Simulation summary

We ran r2SCAN+rVV10 on Sr<sub>3</sub>MnAs<sub>3</sub> (space group Pnma) (evaluated at temperature T = 300 K) and found that its median v<sub>g</sub> of heat-carrying phonons along the direction of lowest κ is 1.2 km/s and its median lifetime of phonons carrying heat along the worst-conducting direction is 7.6 ps.

We ran DFT (r2SCAN) on Nb<sub>2</sub>MoCu (space group P4/mmm) and found that its calculated band-gap energy is 0.0 eV.